Simulation summary

## orthorhombic Zr2Ru3GeSi3 (Amm2, no. 38)
PBEsol results
lowest zone-centre optic mode frequency (negative when imaginary): 45.59 cm^-1

## monoclinic Li2ReBr6(001) (C2/m, no. 12)
r2SCAN+rVV10 results
surface energy per unit area: 0.11 J m-2

## monoclinic SrPd4As6 (C2/c, no. 15)
r2SCAN results
As–As nearest-neighbor distance: 2.42 Å
NN Pd–As separation: 2.44 Å
NN Sr–Pd separation: 2.95 Å

## rhombohedral Pd2CuAl4 (R-3m, no. 166)
LDA results
remark: doubtful: it includes the strain energy of another functional's geometry
formation enthalpy: -0.58 eV per atom

## Cu4HfTe4 (I-42m)
PET-OMAD-S (machine-learned potential) results
lowest zone-centre optic mode frequency (negative when imaginary): 57.31 cm^-1

## Pnma MoO3(100) on Fm-3m Ar(110)
r2SCAN+rVV10 with HSE06 band edges results
valence band lineup (MoO3 measured from Ar): 1.44 eV
conduction band lineup (MoO3 measured from Ar): -5.77 eV

## ZnCN2 (I-42d), N on Zn's site
r2SCAN with HSE06 band edges results
E(−/0) - E_VBM: 1.63 eV
E_CBM - E(−/0): 3.27 eV

## orthorhombic KCuZrSe3 (Cmcm, no. 63)
r2SCAN with spin–orbit coupling results
remark: The undoped crystal's own electrons and holes change the coefficient by 10 μV/K or more up to 10¹⁹ per cm³ at 600 K and up to 10¹⁹ at 900 K, and the second set's often at heavier doping and lower temperature too. Those values hang on the gap, and on giving electrons and holes the same relaxation time. r2SCAN usually makes a gap too narrow. HSE06 gives these bands a gap of 0.96 eV
intrinsic a-axis conductivity per unit relaxation time (σa/τ) at T = 300 K: 0.00081 ×10¹⁸ per Ω m s
intrinsic a-axis conductivity per unit relaxation time (σa/τ) at T = 600 K: 0.25 ×10¹⁸ per Ω m s
intrinsic a-axis conductivity per unit relaxation time (σa/τ) at T = 900 K: 2.0 ×10¹⁸ per Ω m s
undoped electrical conductivity over relaxation time along the b axis at 300 K: 2.7e-05 ×10¹⁸ per Ω m s
undoped electrical conductivity over relaxation time along the b axis at 600 K: 0.0043 ×10¹⁸ per Ω m s
undoped electrical conductivity over relaxation time along the b axis at 900 K: 0.024 ×10¹⁸ per Ω m s

## rhombohedral Rb2InSbI6 (R3, no. 146)
r2SCAN+rVV10 results
per-atom electron population of the occupied Rb(4p) states: 6.0
rubidium 4p band centre (filled states only, valence band top at zero): -12.14 eV
per-atom electron population of the occupied In(5s) states: 1.8
indium 5s band centre (filled states only, valence band top at zero): -4.13 eV
per-atom electron population of the occupied In(5p) states: 1.2
per-atom electron population of the occupied Sb(5s) states: 2.0

## orthorhombic Ba3MgGe2 (Ibam, no. 72), T = 600 K
r2SCAN results
50% thermal conductivity accumulation frequency: 26 cm^-1
90% thermal conductivity accumulation frequency: 72 cm^-1

## monoclinic NaLiTi2S4 (P21/m, no. 11), 2:2 superlattice
SevenNet-l3i5 (machine-learned potential) results
bulk modulus B: 59 GPa

## tetragonal ScZr2Rh9 (P4/mmm, no. 123)
r2SCAN results
mean Bader atomic volume of scandium: 9.3 Å3
mean Bader atomic volume of zirconium: 11.7 Å3
mean Bader atomic volume of rhodium: 16.4 Å3